Computed values

* Pt8Co2Ge [P4/mmm, no. 123]: r2SCAN meta-GGA average volume per atom 15 A^3/atom
* CrVO4-type InPO4 [Cmcm, no. 63]: r2SCAN+rVV10 total magnetic moment per atom 0.0 μ_B/atom
* VK2O2F3 [Pnma, no. 62]: r2SCAN+rVV10 formation enthalpy -3.0 eV/atom
* HfLiF5 [I-4, no. 82]: r2SCAN meta-GGA total magnetic moment per atom 0.0 μ_B/atom
* NpTc3C [Pm-3m]: r2SCAN meta-GGA energy relative to competing phases 51 meV/atom, total DOS at the Fermi energy 0.60 per eV per atom
* CsZnN [Cmcm]: r2SCAN meta-GGA D_calc 3.89 g cm⁻³, energy relative to competing phases 62 meV/atom, atomization energy per atom 2.39 eV/atom
* Ni2TiSi2 [I4/mmm, no. 139]: r2SCAN meta-GGA largest site-resolved magnetic moment 0.12 Bohr magnetons, saturation magnetic polarisation J_s 0.07 T, absolute value of the spin polarization at E_F 15 %, energy of the lowest non-ferromagnetic order relative to the ferromagnetic state 0.8 meV per magnetic atom
* HfZrS4 [P2/m]: r2SCAN+rVV10 average volume per atom 23 A^3/atom